* LaRh₂In₅ [No. 71]: r2SCAN meta-GGA G 25.3 GPa, elastic modulus 68.7 GPa, Poisson coefficient 0.36, mass density 8.45 g cm⁻³, K 77.0 GPa, Ranganathan–Ostoja-Starzewski anisotropy index 1.3
* LaMg₂Zn₂Ga₂ [No. 166]: r2SCAN meta-GGA G 50.0 GPa, elastic modulus 118 GPa, Poisson coefficient 0.18, mass density 5.30 g cm⁻³, K 61.4 GPa, Ranganathan–Ostoja-Starzewski anisotropy index 0.27
* eta-Nb₄Ni₂C: r2SCAN meta-GGA G 97.3 GPa, elastic modulus 254 GPa, Poisson coefficient 0.31, mass density 8.40 g cm⁻³, K 220 GPa, Ranganathan–Ostoja-Starzewski anisotropy index 0.00
* Sr₂RuPt₃Ge₄ [No. 115]: r2SCAN meta-GGA G 50.4 GPa, elastic modulus 132 GPa, Poisson coefficient 0.31, mass density 9.92 g cm⁻³, K 116 GPa, Ranganathan–Ostoja-Starzewski anisotropy index 0.13